DFT results

When Ti2TaCo3 (space group Imma, orthorhombic) is calculated with r2SCAN, the electronic density of states N(E_F) with SO coupling is 0.61 per eV per atom and the atomisation energy per atom including spin-orbit effects is 5.45 eV atom⁻¹. When Ra4Ni3CoS8 (space group Amm2, orthorhombic) is calculated with r2SCAN, the electronic density of states N(E_F) with SO coupling is 0.26 per eV per atom. We ran r2SCAN+U on Ca3AcTi4O12 (space group Pm, monoclinic) and found that its electronic density of states N(E_F) with SO coupling is 0.15 per eV per atom. When Pd3Pt3Sn2 (space group Pmmm) is calculated with r2SCAN, the electronic density of states N(E_F) with SO coupling is 0.27 per eV per atom. When Au7Zn2Ga2 (space group Imm2, orthorhombic) is calculated with r2SCAN, the electronic density of states N(E_F) with SO coupling is 0.28 per eV per atom. When Ti6Sn2S (space group P-62m, hexagonal) is calculated with r2SCAN, the electronic density of states N(E_F) with SO coupling is 0.75 per eV per atom. We ran r2SCAN+rVV10 on AgNp2I8 (space group C2/m) and found that its electronic density of states N(E_F) with SO coupling is 0.47 per eV per atom. When ScMgRuPt (space group F-43m, cubic) is calculated with r2SCAN, the electronic density of states N(E_F) with SO coupling is 0.48 per eV per atom and the atomisation energy per atom including spin-orbit effects is 4.96 eV atom⁻¹.